Compound	Space group	Method	Result	expt.
Cu2InS3	Cc	r²SCAN	energy above the hull (EAH) 0.0 meV per atom; cohesion energy 3.71 eV/atom; N(E$_{F}$) 0.49 per eV per atom; bare electronic specific heat coefficient γ 6.90 mJ/(mol K²); theoretical density 4.72 g cm⁻³	-
ErCu2Ge2	I4/mmm	r²SCAN	energy above the hull (EAH) 0.0 meV per atom; N(E$_{F}$) 0.20 per eV per atom; bare electronic specific heat coefficient γ 2.35 mJ/(mol K²); theoretical density 8.91 g cm⁻³	-
Ca2NiPtO6	P21/c	r2SCAN+U	energy above the hull (EAH) 59 meV per atom; N(E$_{F}$) 0.42 per eV per atom; bare electronic specific heat coefficient γ 9.9 mJ/(mol K²); theoretical density 6.30 g cm⁻³; formation enthalpy with spin-orbit coupling -1.847 eV/atom	-
ZnMoN2	P63/mmc	r²SCAN	constant-volume heat capacity (Cv, 50 K) 9.2 J/(mol K); constant-volume heat capacity (Cv, 100 K) 28.4 J/(mol K); constant-volume heat capacity (Cv, 200 K) 57.2 J/(mol K); constant-volume heat capacity (Cv, 298 K) 74.0 J/(mol K); constant-volume heat capacity (Cv, 600 K) 92.0 J/(mol K); constant-volume heat capacity (Cv, 1000 K) 96.8 J/(mol K)	-
triclinic MoC$_{4}$O$_{4}$F$_{6}$	P$\bar{1}$	r2SCAN+U+rVV10	S$_{vib}$(50 K) 44 J/(mol K); S$_{vib}$(100 K) 104 J/(mol K); S$_{vib}$(200 K) 204 J/(mol K); S$_{vib}$(298 K) 284 J/(mol K); S$_{vib}$(600 K) 471 J/(mol K); S$_{vib}$(1000 K) 638 J/(mol K)	-
AuAl2 with Ga on 4 of 14 Al sites	-	r²SCAN	relative formation volume 6.63 %; formation energy relative to the pure elements -0.406 eV/atom; formation energy relative to competing phases 0.0032 eV/atom	-
orthorhombic Na$_{2}$PtO$_{2}$	Immm	r²SCAN	S$_{vib}$(50 K) 9.5 J/(mol K); S$_{vib}$(100 K) 33.0 J/(mol K); S$_{vib}$(200 K) 81.0 J/(mol K); S$_{vib}$(298 K) 119.0 J/(mol K); S$_{vib}$(600 K) 197.5 J/(mol K); S$_{vib}$(1000 K) 259.0 J/(mol K)	-
Sc2AgAl9	P4/mmm	r²SCAN	energy above the hull (EAH) 57 meV per atom; cohesion energy 3.87 eV/atom; N(E$_{F}$) 0.33 per eV per atom; bare electronic specific heat coefficient γ 9.4 mJ/(mol K²); theoretical density 3.61 g cm⁻³	-
BaPa4O10	I4/mmm	r²SCAN	energy above the hull (EAH) 12 meV per atom; cohesion energy 7.53 eV/atom; N(E$_{F}$) 0.30 per eV per atom; bare electronic specific heat coefficient γ 10.6 mJ/(mol K²); theoretical density 9.53 g cm⁻³; formation enthalpy with spin-orbit coupling -3.825 eV/atom	-
tetragonal Cu$_{4}$TeSe$_{2}$S	I$\bar{4}$	r²SCAN	energy above the hull (EAH) 17 meV per atom; cohesion energy 3.42 eV/atom; N(E$_{F}$) 0.70 per eV per atom; bare electronic specific heat coefficient γ 13.20 mJ/(mol K²); theoretical density 5.81 g cm⁻³; formation enthalpy with spin-orbit coupling -0.186 eV/atom	-
tetragonal Pt$_{6}$CuSb	P4/mmm	r²SCAN	energy above the hull (EAH) 41 meV per atom; cohesion energy 5.23 eV/atom; N(E$_{F}$) 0.77 per eV per atom; bare electronic specific heat coefficient γ 14.48 mJ/(mol K²); theoretical density 18.16 g cm⁻³; formation enthalpy with spin-orbit coupling -0.134 eV/atom	-
cadmium germanium phosphide chalcopyrite (CdGeP2)	-	PET-OMAD-S (machine-learned potential)	mean linear expansion coefficient α at 300 K 5.132 10⁻⁶/K; thermodynamic Grüneisen parameter γ$_{th}$ at 300 K 0.656; isobaric heat capacity at 300 K 89.64 J/(mol K); absolute entropy at 298.15 K 123.12 J/(mol K)	linear thermal expansion coefficient = 3.2 10⁻⁶/K (300 K), standard entropy = 135.6 J/(mol K)